| Formula | Method | Remark | Electron Schottky barrier [eV] | Hole Schottky barrier [eV] |
|---|---|---|---|---|
| 3C-SiC(110)–Ti3Au interface | r2SCAN with HSE06 band edges | this method failed its lab check | 0.03 | 2.19 |
| La2Zr2O7(110) [Fd-3m] contacted by NbRh3(110) [Pm-3m] | r2SCAN+rVV10 with HSE06 band edges | this method failed a lab check: a barrier's change between two metals on one substrate | 1.65 | 3.90 |